Simulation summary

Ni7W6 (R-3m) by DFT-r2SCAN → cell volume V (hexagonal axes) 494.9 Å³, number of atoms in the cell 39, volume per atom 12.69 Å³
FeNb15O11 (P4/mmm) by DFT-r2SCAN → cell volume V (27 atoms) 364.0 Å³
C3H3BrN2S3 (P2_1/m) by SevenNet-l3i5+D3(BJ) (machine-learned potential) (remark: doubtful: it relaxed to a cell whose proportions differ from the given one's by over 8%) → cell volume V 364.0 Å³, number of formula units Z 2, volume per atom 15.17 Å³
Cr3LiO6 (R3) by r2SCAN+U → cell volume V (hexagonal axes) 280.5 Å³, number of formula units Z 3
Ca7BiCu16O32 (P-4) by r2SCAN+U → cell volume V 616.6 Å³, number of formula units Z 1
Sb2AlP2As (P-3m1) by DFT-HSE06 → cell volume V (Z = 1) 123.2 Å³
orthorhombic InS (Pnnm) by DFT-PBEsol → cell volume V 184.9 Å³, number of formula units Z 4, volume per atom 23.11 Å³
BiSbTe2Se (R3m) by DFT (LDA) → cell volume V (hexagonal axes) 443.1 Å³, number of formula units Z 3, volume per atom 29.54 Å³